InxAl1−xP (x = 0.875)/InxAl1−xAs (x = 0.3125) heterojunction grown on In0.3125Al0.6875As(001) by HSE06 + spin-orbit coupling -> conduction band offset ΔEc (positive if lower in In0.875Al0.125P) 0.357 eV, valence band offset ΔEv (positive if lower in In0.3125Al0.6875As) -0.153 eV, theoretical band gap of In0.875Al0.125P 1.678 eV, theoretical band gap of In0.3125Al0.6875As 1.883 eV
strontium titanate/K0.5Ag0.5Nb0.5Sb0.5O3 heterojunction grown on SrTiO3(001) by a dielectric-dependent hybrid + spin-orbit coupling (remark: this method failed a lab check: barrier for electrons) -> conduction band offset ΔEc (positive if lower in SrTiO3) 0.415 eV
In0.625Al0.125Ga0.25As/In0.25Ga0.75As0.25Sb0.75 on In0.75Al0.25As(001) by HSE06 + spin-orbit coupling -> conduction band offset ΔEc (positive if lower in In0.625Al0.125Ga0.25As) 0.434 eV, valence band offset ΔEv (positive if lower in In0.25Ga0.75As0.25Sb0.75) -0.647 eV, theoretical band gap of In0.625Al0.125Ga0.25As 0.618 eV, theoretical band gap of In0.25Ga0.75As0.25Sb0.75 0.405 eV
InxAl1−xAs (x = 0.5)/InxGa1−xAs (x = 0.75) heterojunction grown on InP(001) by HSE06 + spin-orbit coupling -> conduction band offset ΔEc (positive if lower in In0.5Al0.5As) -0.643 eV, valence band offset ΔEv (positive if lower in In0.75Ga0.25As) -0.338 eV, theoretical band gap of In0.5Al0.5As 1.429 eV, theoretical band gap of In0.75Ga0.25As 0.448 eV
In0.6875Al0.3125As/CdS0.375Se0.625 on InP(110) by HSE06 + spin-orbit coupling (remark: this method failed a lab check: barrier for electrons) -> conduction band offset ΔEc (positive if lower in In0.6875Al0.3125As) -0.328 eV
InxAl1−xP (x = 0.875)/InxAl1−xAs (x = 0.5) heterojunction grown on InP(001) by HSE06 + spin-orbit coupling -> conduction band offset ΔEc (positive if lower in In0.875Al0.125P) 0.057 eV, valence band offset ΔEv (positive if lower in In0.5Al0.5As) -0.201 eV, theoretical band gap of In0.875Al0.125P 1.573 eV, theoretical band gap of In0.5Al0.5As 1.429 eV
lanthanum scandate/barium zirconate heterojunction grown on Ba0.5Pb0.5SnO3(001) by a dielectric-dependent hybrid + spin-orbit coupling (remark: this method failed a lab check: barrier for electrons) -> conduction band offset ΔEc (positive if lower in LaScO3) -1.198 eV
CdxMg1−xS (x = 0.0625)/Hg0.1875Zn0.8125S0.5Se0.5 heterojunction grown on ZnSe(001) by HSE06 + spin-orbit coupling -> conduction band offset ΔEc (positive if lower in Cd0.0625Mg0.9375S) -0.869 eV, valence band offset ΔEv (positive if lower in Hg0.1875Zn0.8125S0.5Se0.5) -1.393 eV, theoretical band gap of Cd0.0625Mg0.9375S 4.285 eV, theoretical band gap of Hg0.1875Zn0.8125S0.5Se0.5 2.023 eV